We ran HSE06 with spin-orbit coupling on Hg2GeSiAs4 (space group I-4) and found that its E_g(HSE06) − E_g(HSE06+SOC) is 0.08 eV.